DFT results

Task: estimate the PBEsol result for Li2AgSn in F-43m.
Answer: lowest zone-center optical phonon frequency (negative if imaginary) 127.4 1/cm, average linear thermal expansion coefficient at room temperature 21.78 10⁻⁶/K, thermodynamic Grüneisen parameter γ_th at room temperature 1.591, Cp (300 K) 94.60 J/(mol K) and entropy at 298.15 K 130.88 J/(mol K)